{"formula": "marcasite-type OsP2", "sg": "Pnnm", "xc": "r²SCAN+D4", "unit cell volume (Z = 2) [Å³]": 87.96}
{"formula": "MoP", "sg": "Fm-3m", "xc": "WC", "unit cell volume [Å³]": 119.6, "number of atoms in the cell": 8}
{"formula": "FrKF2", "sg": "R-3m", "xc": "PET-MAD-S 1.6 (machine-learned potential)", "volume of the unit cell (hexagonal axes) [Å³]": 294.0, "number of atoms in the cell": 12}
{"formula": "YGa3", "sg": "P63/mmc", "xc": "DFT-r2SCAN", "cell volume [Å³]": 153.4, "number of formula units Z": 2}
{"formula": "orthorhombic Sr-Pt compound Sr2Pt", "sg": "Pnnm", "xc": "DFT-PBE", "unit cell volume [Å³]": 228.7, "number of formula units Z": 2}
{"formula": "cubic ClLiO4", "sg": "P-43m", "xc": "DFT-HSE06", "unit cell volume [Å³]": 69.18, "number of formula units Z": 1}
{"formula": "tetragonal lanthanum iridium copper carbide La2IrCuC", "sg": "P4/mmm", "xc": "DFT-PBEsol", "volume of the conventional unit cell (5 atoms) [Å³]": 105.5}
{"formula": "hexagonal yttrium telluride YTe", "sg": "P-6m2", "xc": "MACE-MPA-0 (machine-learned potential)", "unit cell volume (Z = 1) [Å³]": 58.67}